DFT results

* h-HoMnO₃: r²SCAN unit-cell volume (30 atoms) 366.3 Å³
* Ga₃InSe₄Te₂ in Cm: CAM-B3LYP+SOC unit cell volume (20 atoms) 600.6 Å³
* LiNiSiZn in F4̄3m: r²SCAN unit cell volume 185.4 Å³, number of formula units Z 4, volume per atom 11.59 Å³
* MgYAlPb2 in P3m1: r²SCAN+SOC unit cell volume 135.1 Å³, number of atoms in the cell 5, volume per atom 27.02 Å³
* InAlSb2 in R3m: LAK unit cell volume (hexagonal axes) 407.8 Å³, number of atoms in the cell 12, volume per atom 33.99 Å³
* CaBGeH in P3m1: PBEsol cell volume 52.15 Å³, number of atoms in the cell 4, volume per atom 13.04 Å³
* NbO(PO4) in P4/n: r²SCAN unit cell volume 169.1 Å³, number of atoms in the cell 14
* OSc₂Se in R3̄m: PBEsol volume of the conventional unit cell (hexagonal axes, Z = 3) 178.5 Å³
* NiPd in R3̄m: r²SCAN volume of the conventional unit cell (hexagonal axes, Z = 3) 78.84 Å³
* cubic Ag₂O: WC cell volume (6 atoms) 104.6 Å³, volume per atom 17.43 Å³
* Te₂Zr₃ in I4/mmm: HSE06+D3(BJ) volume of the unit cell (10 atoms) 232.5 Å³
* AlNO₂Zn₂ in Cmc2₁: LDA unit-cell volume 260.9 Å³, number of formula units Z 4
* BN in Fmm2: r²SCAN+rVV10 cell volume (8 atoms) 71.28 Å³
* Hf₂PtSbTi₄ in Pm: r²SCAN unit-cell volume (Z = 1) 143.7 Å³, volume per atom 17.96 Å³
* Ni₃Si in Pm3̄m: PW91 unit cell volume 43.10 Å³, number of atoms in the cell 4, volume per atom 10.78 Å³
* Mo2W2PdPt7 in Pmm2: r²SCAN cell volume (12 atoms) 181.8 Å³
* GaH₃Rb₂ in R3m: r²SCAN volume of the conventional unit cell (hexagonal axes, 18 atoms) 451.6 Å³
* InMg₃O in Pm3̄m: LDA conventional cell volume (Z = 1) 79.07 Å³, volume per atom 15.81 Å³
* Co₅Ge₄Ni₂ in P3m1: PBEsol cell volume V (11 atoms) 130.2 Å³
* Au₂MnSc in P4/mmm: r²SCAN (remark: not the ground state) unit cell volume 72.35 Å³, number of formula units Z 1
* Au₃Pt in P4/mmm: BEEF-vdW unit cell volume (Z = 1) 71.50 Å³
* CoCu₅Ni₄ in P6̄m2: PBE (remark: doubtful) cell volume (Z = 1) 113.6 Å³, volume per atom 11.36 Å³
* GeSi₃ in I4̄2d: HSE06 unit cell volume 331.7 Å³, number of atoms in the cell 16, volume per atom 20.73 Å³
* FeO₈Pb₄Ta in Cmmm: PBEsol volume of the unit cell 400.7 Å³, number of atoms in the cell 28